* YNi₂Ga₂ (I4/mmm): DFT-r2SCAN K_0 115 GPa
* hcp elemental magnesium (P6₃/mmc), +3% biaxial strain in the (0001) plane: DFT-PBE basal-plane resistivity scaling figure of merit (ρ_0λ) 10.01 10⁻¹⁶ Ω m², ρλ figure of merit for c-axis transport 9.813 10⁻¹⁶ Ω m², average in-plane stress (tensile positive) 1.837 GPa
* NiRhH₂ (R3̄m): DFT-r2SCAN formation enthalpy 0.04 eV/atom
* kesterite-type copper manganese tin selenide: DFT-r2SCAN formation enthalpy -0.49 eV/atom
* VRh₂Al₂ (P4mm): DFT-r2SCAN site magnetic moment (max.) 1.57 μB, μ_0M_s 0.00 T, Fermi-level spin polarization magnitude 0.0 %
* Mg₅ZnSe₆ (R3): r2SCAN+D4 hole effective mass (harmonic mean over directions) 0.565 m₀
* LaYO3 (P3m1), at 6 GPa: PBE0 calculated band gap 6.39 eV
* Ni3Si2O5(OH)4 (P31m): r2SCAN+rVV10 (remark: the magnetic order is undecided) site magnetic moment (max.) 1.66 μB, μ_0M_s 0.40 T, energetic preference for ferromagnetism over the lowest-lying alternative ordering 0.0 meV per magnetic atom